DFT results

Compound  Space group  Case  Theory  Remark  Result  experimental value
Sr3Ge2As4  C2/c  -  HSE06  -  calculated energy gap 1.33 eV  -
Na2CaPbF8  Pmmm  -  r²SCAN  -  electric field gradient Vzz at Na 0.62 ×10²¹ V/m²; asymmetry parameter η of the Na EFG tensor 0.10; absolute value of eQV_zz/h at the sodium nucleus 1.55 MHz; maximum sodium nuclear quadrupole resonance (NQR) frequency 0.778 MHz; electric field gradient Vzz at Ca -3.60 ×10²¹ V/m²; asymmetry parameter η of the Ca EFG tensor 0.62  -
InNbO3  R-3  -  r2SCANh  -  static dielectric constant κ 22.5  -
Mo3B2  P4/mbm  -  r²SCAN  -  V/N 11.4 Å³ per atom  -
CaSnIrO6  P-31c  -  r²SCAN  -  mean Ir spin magnetic moment including the spin polarization it induces 2.78 μ_B  -
AgAuO2  P21/c  holes  HSE06 with spin–orbit coupling  -  largest ratio of power factor to scattering time at 300 K with a thermopower of at least 100 μV/K in magnitude 11 ×10¹⁰ W/(m K² s)  -
HfNi4Ir  F-43m  -  r²SCAN  -  ΔEf -0.41 eV/atom  -
luberoite (Pt5Se4)  -  -  r²SCAN  -  rms displacement of Pt along the a axis at 298 K 0.065 Å; rms displacement u_rms of Pt along [010] at T = 298 K 0.068 Å; rms vibrational amplitude of platinum in the c direction at 298 K 0.068 Å; rms displacement of Se along the a axis at 298 K 0.071 Å; rms displacement u_rms of Se along [010] at T = 298 K 0.073 Å; rms vibrational amplitude of selenium in the c direction at 298 K 0.069 Å  -
ZnSc2VO6  P1  -  r2SCAN+U  -  absolute value of eQV_zz/h at the vanadium nucleus 7.88 MHz; maximum vanadium nuclear quadrupole resonance (NQR) frequency 1.68 MHz  -
Mg2HgS3  Fdd2  S self-interstitial  r2SCAN with HSE06 band edges  further charges may be stable  trap level Et − Ev (0/+2) 0.80 eV; trap depth Ec − Et (0/+2) 1.95 eV  -
Na(C2H5O2N)(NO3)  Cc  electrons  HSE06 with spin–orbit coupling  -  maximum PF/τ at 300 K 7.5 ×10¹⁰ W/(m K² s); maximum PF/τ at 600 K 10 ×10¹⁰ W/(m K² s); maximum PF/τ at 900 K 9.7 ×10¹⁰ W/(m K² s)  -
CrMnB  C2/c  -  r²SCAN  -  net spin moment 0.00 μB/atom  -
Zn3Sn2O7  Cmc21  -  r²SCAN  -  stiffness coefficient c11 271 GPa; stiffness coefficient c12 125 GPa; stiffness coefficient c13 137 GPa; stiffness coefficient c22 285 GPa; stiffness coefficient c23 127 GPa; stiffness coefficient c33 330 GPa  -
B2 TbMg (110) on top of monoclinic Y2SiO5 (20-1)  -  -  r2SCAN+rVV10 with HSE06 band edges  this method failed a lab check: a barrier's change between two metals on one substrate; 4f levels left out  n-type SBH 1.35 eV; p-type SBH 5.21 eV  -
ZrCuAg  P-6m2  -  r²SCAN  -  CIE 1976 lightness 83; CIELAB a* 1; CIE 1976 b* coordinate 2; CIELAB chroma 2  -
Mn2InTaO6  R3  -  LDA  -  net spin moment 0.00 μB/atom  -
YTeAt  Pmmn  -  r2SCAN+rVV10  -  ΔEf -1.53 eV/atom  -
Cs2CdGeTe4 (100) surface  I-42m  slab thickness = 18.0 Å  HISS+SOC  doubtful: it includes the strain energy of another functional's geometry  specific surface energy 0.16 J/m²  -
amorphous Si48C24B17N11 at 2.721 g/cm³  -  -  r2SCAN+rVV10  a learned potential made the glass  Cahill-Watson-Pohl minimum thermal conductivity at T = 300 K 1.5 W/m·K; high-T Cahill-Watson-Pohl minimum thermal conductivity 2.2 W/m·K; P-wave velocity VP 9.75 km/s; transverse sound speed cT 5.72 km/s  -
chalcopyrite ZnGeN2 (101) surface  -  a half-occupied layer of N termination above Zn, from the bulk band edges  HSE06  -  surface ionization energy 6.58 eV  -
alpha-quartz SiO2  -  complex of an interstitial F atom and O-site F  HSE06  F_i(+1) can rearrange into a lower defect; F_i can rearrange into a lower defect  pairing energy (isolated defects minus complex) for EF at the VBM 0.24 eV  -
Cmcm CrB(010) on Cmcm Sr3Sn2O7(100)  -  -  r2SCAN+rVV10  this method failed a lab check: work of separation  W_sep 1.20 J/m²  -
Gd2S3  Pnma  -  HSE06  -  calculated energy gap 1.53 eV  Gd2S3 (phase not stated): band gap 2.55 eV
Ca2Pd4Sn3Bi  P-4m2  -  r²SCAN  -  absorptive part of the interband relative permittivity at 3 eV 6.0; absorptive part of the interband relative permittivity at 5 eV 6.9  -
YCu2AlGe  I4mm  -  r²SCAN  -  reflectance dip wavelength 490 nm; reflectivity at the dip 41 %  -
ScZrNi4In2  P-6m2  -  r²SCAN  -  bare conduction-electron plasma energy Ep 4.22 eV; lowest principal unscreened plasma frequency 3.87 eV; lowest-energy plasmon 13.29 eV; solar-weighted absorptance of an optically thick sample 44 %; visible light transmittance of a 10 nm film 34 %; width of the energy range where the principal components of Re ε differ in sign 0.00 eV  -
Ga0.6875In0.3125As/AlSb0.5625As0.4375 heterojunction, pseudomorphic on GaP0.3125Sb0.6875(110)  -  -  HSE06 with spin–orbit coupling  -  Ec(second layer) - Ec(first layer) 0.916 eV; Ev(first layer) - Ev(second layer) 0.015 eV; calculated band gap of the first layer 0.499 eV; calculated band gap of the second layer 1.431 eV  -
BiSb3O9  P21/m  -  r²SCAN  -  valence-band separation Ev1 − Ev2 0.12 eV  -
Mn3Ga  Pmm2  pressure: 4 GPa  r²SCAN  -  V/N 14.1 Å³ per atom  -
ordered GaAs0.75Sb0.25  P-4m2  in the unit cell of In4As3Sb  PBEsol  -  calculated energy gap 0.00 eV  GaAs0.75Sb0.25 (alloy, F-43m): band gap 1.08 eV (film, 300 K, photoemission)
CoNiIr4  Cmc21  -  r²SCAN  -  net spin moment 0.00 μB/atom  -
Sc4RuGa3  Pmm2  -  r²SCAN  -  plasma frequency ωp 3.11 eV; √⟨v_F²⟩ 3.29 ×10⁵ m/s; electrical resistivity times electron MFP 18.4 ×10⁻¹⁶ Ω m²; minimum plasma energy ħω_p 1.67 eV; ωp,max 4.20 eV; ρ0λ along the best axis 11.4 ×10⁻¹⁶ Ω m²  -